Computed values

- akimotoite (MgSiO3) in R-3, at 300 K: r2SCAN frequency at 50% cumulative lattice thermal conductivity 144 cm-1, frequency at 90% cumulative lattice thermal conductivity 363 cm-1
- BaPd2SnS4 in C2: r2SCAN electron occupation of the 5p subshell per tin atom 2.1, electron occupation of the 3p subshell per sulfur atom 4.7, occupied S 3p band centre relative to the VBM -2.66 eV
- KBPO<sub>4</sub>F in Cc, conduction electrons: HSE06 with spin–orbit coupling peak thermoelectric power factor per relaxation time at 300 K 3.1 ×10¹⁰ W/(m K² s), peak thermoelectric power factor per relaxation time at 600 K 8.8 ×10¹⁰ W/(m K² s), peak thermoelectric power factor per relaxation time at 900 K 16 ×10¹⁰ W/(m K² s)
- B4 zinc oxide, point defect Li<sub>i</sub>, in the growth regime where the defect forms most readily: r2SCAN with HSE06 band edges ΔE<sub>f</sub>(q = +1) with the Fermi energy at the VBM -1.52 eV, ΔE<sub>f</sub>(q = 0) with the Fermi energy at the VBM 0.98 eV